First-principles data

With r2SCAN, we obtain for rhombohedral YCuSe₂ (R-3m, no. 166) a conventional cell volume (hexagonal axes) of 347.8 Å³ and a number of atoms in the cell of 12.
With PBEsol, we obtain for rhombohedral Al₆Pb₅ (R-3c, no. 167) a unit cell volume (hexagonal axes) of 1742 Å³, a number of formula units Z of 6 and a volume per atom of 26.40 Å³.
With r2SCAN, we obtain for monoclinic NaLiRh₅Au₅In₂₀ (Cm, no. 8) a unit cell volume of 1367 Å³, a number of formula units Z of 2 and a volume per atom of 21.36 Å³.
Calculations on tetragonal Ti₂TaNbGe₂ (P-4m2, no. 115) with MS1 yield a unit cell volume of 101.4 Å³ and a number of formula units Z of 1.
With PBEsol, we obtain for Rb3O4F (I4/mmm) a unit cell volume (Z = 2) of 317.3 Å³.
Calculations on hexagonal CrMoC₂ (P-6m2, no. 187) with PBEsol yield a unit-cell volume (4 atoms) of 36.68 Å³.
With r2SCAN, we obtain for TiTcRhSn (F-43m) a unit cell volume of 249.0 Å³ and a number of formula units Z of 4.
With PBE, we obtain for NaLiSO (P3m1) a conventional cell volume of 137.0 Å³ and a number of formula units Z of 2.
With r2SCAN+D3(BJ), we obtain for rhombohedral silver gallium selenide (R-3m, no. 166) a volume of the unit cell (hexagonal axes) of 281.2 Å³ and a number of atoms in the cell of 12.
Calculations on tetragonal BiOBr (P4/nmm) with BLYP (remark: it relaxed far from the starting structure) yield a unit cell volume of 215.8 Å³ and a number of formula units Z of 2.
Calculations on tetragonal RbMg₄P₂Sb (P4/mmm, no. 123) with r2SCAN+D3(BJ) yield a unit-cell volume (Z = 1) of 208.9 Å³.
With r2SCAN, we obtain for trigonal EuRuTeO₆ (P-31c, no. 163) a unit-cell volume (Z = 2) of 242.6 Å³.
With PBEsol, we obtain for tetragonal PdPtNi₆ (P4/mmm, no. 123) a conventional cell volume of 92.85 Å³ and a number of atoms in the cell of 8.
Calculations on rhombohedral zirconium(IV) nitride (R-3m, no. 166) with PET-OMAD-S (machine-learned potential) yield a unit cell volume (hexagonal axes) of 252.4 Å³ and a number of atoms in the cell of 21.
With r2SCAN, we obtain for monoclinic NaHfI₅ (C2, no. 5) a unit cell volume of 1158 Å³ and a number of atoms in the cell of 28.
Calculations on orthorhombic Al₄SbP₃ (Amm2, no. 38) with PET-OMat-S+D3(BJ) (machine-learned potential) yield a unit cell volume of 355.6 Å³ and a number of formula units Z of 2.